Calculated properties

Formula & Space group & Method & Splitting of the top two valence bands [eV] \\
\hline
Sm$_4$Si$_2$O$_7$Se$_3$ & I4$_1$/amd & DFT (r2SCAN) & 0.18 \\
Na2Sr2US6 & C2/m & r2SCAN+rVV10 & 0.25 \\